Ir2Si3S3 in R-3 by r2SCAN => cell volume V (hexagonal axes) 1636 Å³, number of formula units Z 12
PaOI3 in Cmcm by r2SCAN+rVV10 => unit cell volume 699.8 Å³, number of formula units Z 4
BaFe2TiO6 in R3 by PET-OMat-S (machine-learned potential) => conventional cell volume (hexagonal axes) 369.7 Å³, number of formula units Z 3
ZrTiN2 in P4/mmm by PBEsol => unit cell volume 42.84 Å³, number of atoms in the cell 4
BaCuAs in I41md by MACE-MPA-0 (machine-learned potential) => conventional cell volume 308.3 Å³, number of atoms in the cell 12
Nb3Cu2Tl2 in P4/mmm by r2SCAN+U => unit cell volume 135.3 Å³, number of atoms in the cell 7
forsterite (Mg2SiO4) by rVV10 => conventional cell volume 298.2 Å³, number of formula units Z 4
Nb3ZrO8 in Pmm2 by PBEsol => volume of the unit cell 125.2 Å³, number of formula units Z 1, volume per atom 10.43 Å³
CsAgC2 in P4/mmm by r2SCAN+SOC => conventional cell volume 121.7 Å³, number of atoms in the cell 4
Pt2Si3 in P63/mmc by r2SCAN => conventional cell volume (10 atoms) 159.0 Å³
Sc4Ir3Ag in R-3m by PET-OMat-S (machine-learned potential) => volume of the unit cell (hexagonal axes) 421.8 Å³, number of atoms in the cell 24
B15C24N13 in P-6 by r2SCAN => unit cell volume (52 atoms) 487.2 Å³